formula & symmetry & functional & result \\
\hline
PdCu3 on Si(110) & - & r²SCAN & interfacial energy σ -0.12 J/m^2 \\
tetragonal Mg2ScZn & I4/mmm & r²SCAN & V/N 20.2 A^3/atom \\